Calculated properties

[DFT (PBEsol)] HgKF [P4/nmm]: cell volume (Z = 2) = 140.9 Å³, volume per atom = 23.48 Å³
[DFT (r2SCAN)] Zn₂IrMg [Fm3̄m]: cell volume = 230.6 Å³, number of atoms in the cell = 16
[DFT (PBEsol)] ordered In₀.₅Ga₀.₅As₀.₂₅Sb₀.₂₅P₀.₅ [Pm]: cell volume (8 atoms) = 202.7 Å³, volume per atom = 25.34 Å³
[DFT (PBEsol)] TaZr₂Si₆ [C222]: cell volume (Z = 2) = 279.4 Å³
[r2SCAN+rVV10] Al₂MnHg₄Te₈ [I4̄m2]: cell volume = 980.1 Å³, number of atoms in the cell = 30, volume per atom = 32.67 Å³
[DFT (r2SCAN)] YNi3B [Imma]: cell volume = 269.6 Å³, number of formula units Z = 4, volume per atom = 13.48 Å³
[r2SCAN+rVV10] BaLi₃Sb₂ [C2/m]: cell volume (Z = 4) = 615.8 Å³
[optB88-vdW] beta-moly disilicide: cell volume (9 atoms) = 123.3 Å³, volume per atom = 13.70 Å³
[r2SCAN+rVV10] ZnPrRbS₃ [Cmcm]: cell volume = 649.2 Å³, number of formula units Z = 4
[r2SCAN+rVV10] AgYbFr₂Br₆ [Fm3̄m]: cell volume (Z = 4) = 1372 Å³, volume per atom = 34.31 Å³
[r2SCAN+U+rVV10] NiSb₂F₈·6H₂O [P2₁/c]: cell volume (Z = 2) = 568.4 Å³
[r2SCANh] GaCa₃As₃ [Pnma]: cell volume (28 atoms) = 686.6 Å³
[PBE+U] RhFeO₃ [P6₃/mmc]: cell volume = 109.9 Å³, number of atoms in the cell = 10, volume per atom = 10.99 Å³
[DFT (r2SCAN)] CaCu3Si2 [P6/mmm]: cell volume = 90.21 Å³, number of atoms in the cell = 6
[DFT (r2SCAN)] AlGa₂AsTe₃ [Cm]: cell volume = 405.3 Å³, number of formula units Z = 2, volume per atom = 28.95 Å³
[DFT (PBEsol)] CuAlRu₂ [R3̄m]: cell volume (hexagonal axes, 12 atoms) = 158.0 Å³
[revPBE] AlGaIn₂N₄ [P3m1]: cell volume = 111.4 Å³, number of formula units Z = 1
[vdW-DF3-opt1] Cu₄W [C2/m]: cell volume = 125.8 Å³, number of atoms in the cell = 10, volume per atom = 12.58 Å³
[DFT (r2SCAN)] InGeO [P2₁/m]: cell volume (Z = 12) = 724.3 Å³
[hybrid DFT (HSE06)] Ba2ZnAsSb [Cmc21]: cell volume (Z = 4) = 692.4 Å³
[r2SCAN+rVV10] ZnYCsTe₃ [Cmcm]: cell volume = 853.7 Å³, number of atoms in the cell = 24
[DFT (r2SCAN)] YSnF7 [P21]: cell volume (Z = 2) = 268.7 Å³
[MACE-MPA-0 (machine-learned potential)] PdPtHfY [F4̄3m]: cell volume = 317.1 Å³, number of atoms in the cell = 16, volume per atom = 19.82 Å³
[DFT (LDA)] SnAgF₆ [P1̄] (remark: doubtful): cell volume = 104.4 Å³, number of atoms in the cell = 8, volume per atom = 13.05 Å³
[DFT (PBE)] chromium thiochloride [Pmmn]: cell volume = 141.9 Å³, number of atoms in the cell = 6
[vdW-DF-cx] Rb₂SeCl₆ [Fm3̄m]: cell volume (Z = 4) = 996.5 Å³
[DFT (r2SCAN)] CoLa₂Sr₂Te₂O₁₂ [R3̄] (remark: doubtful: two programs disagree under PBEsol): cell volume (hexagonal axes, Z = 3) = 746.4 Å³
[DFT (r2SCAN)] CoBeSi [Fdd2]: cell volume = 232.1 Å³, number of formula units Z = 8
[DFT (LDA)] Ge₂ZrTiO₆ [Fm3̄m]: cell volume = 482.7 Å³, number of formula units Z = 4
[rev-vdW-DF2] Ga₃AsTeSe₂ [Cm]: cell volume = 370.7 Å³, number of atoms in the cell = 14
[DFT (r2SCAN)] ZrYLiO₄ [P2/c]: cell volume = 191.8 Å³, number of atoms in the cell = 14
[HSEsol] Mo₂PtO₈ [Pnnm]: cell volume (22 atoms) = 350.7 Å³